Simulation summary

Task: estimate the DFT-r2SCAN result for PtGaGe (space group F-43m).
Answer: energy above hull 0.0 meV/atom, cohesive energy 4.62 eV/atom, states at Fermi level 0.31 per eV per atom, unenhanced Sommerfeld coefficient 2.22 mJ/(mol K²), density 10.55 g/cm³ and formation energy with spin-orbit coupling -0.476 eV/atom

Q: What does DFT-r2SCAN give for SrZrIr₂Al (space group I4̄m2, tetragonal)?
A: The energy above hull is 35 meV/atom, the cohesive energy is 5.85 eV/atom, the states at Fermi level is 0.48 per eV per atom, the unenhanced Sommerfeld coefficient is 5.70 mJ/(mol K²), the density is 9.34 g/cm³ and the formation energy with spin-orbit coupling is -0.763 eV/atom.

Q: What does r²SCAN+rVV10 give for Ti₃Te₂ (space group I4/mmm, tetragonal)?
A: The energy above hull is 75 meV/atom, the cohesive energy is 4.59 eV/atom, the states at Fermi level is 0.68 per eV per atom, the unenhanced Sommerfeld coefficient is 8.05 mJ/(mol K²), the density is 6.01 g/cm³ and the formation energy with spin-orbit coupling is -0.636 eV/atom.

Task: estimate the DFT-r2SCAN result for La₂PtGe₃ (space group Fmmm, orthorhombic).
Answer: energy above hull 0.0 meV/atom, cohesive energy 5.25 eV/atom, states at Fermi level 0.53 per eV per atom, unenhanced Sommerfeld coefficient 7.56 mJ/(mol K²), density 8.22 g/cm³ and formation energy with spin-orbit coupling -1.047 eV/atom

Task: estimate the DFT-r2SCAN result for ordered Zr₀.₅Ti₀.₅As (space group P6₃mc, hexagonal).
Answer: energy above hull 9 meV/atom, cohesive energy 5.22 eV/atom, states at Fermi level 0.41 per eV per atom, unenhanced Sommerfeld coefficient 1.92 mJ/(mol K²) and density 6.35 g/cm³

Q: What does DFT-r2SCAN give for LaMgIr2Ge2 (space group P-3m1)?
A: The energy above hull is 76 meV/atom, the cohesive energy is 5.31 eV/atom, the states at Fermi level is 0.60 per eV per atom, the unenhanced Sommerfeld coefficient is 8.52 mJ/(mol K²), the density is 10.08 g/cm³ and the formation energy with spin-orbit coupling is -0.692 eV/atom.

Q: What does DFT-r2SCAN give for La6PtSn2 (space group P-62m)?
A: The energy above hull is 32 meV/atom, the cohesive energy is 4.76 eV/atom, the states at Fermi level is 0.90 per eV per atom, the unenhanced Sommerfeld coefficient is 19.17 mJ/(mol K²), the density is 7.24 g/cm³ and the formation energy with spin-orbit coupling is -0.779 eV/atom.

Task: estimate the DFT-r2SCAN result for Cu₂Au₈Al₃ (space group Cmmm, orthorhombic).
Answer: energy above hull 69 meV/atom, cohesive energy 3.71 eV/atom, states at Fermi level 0.30 per eV per atom, unenhanced Sommerfeld coefficient 9.2 mJ/(mol K²), density 13.31 g/cm³ and formation energy with spin-orbit coupling -0.191 eV/atom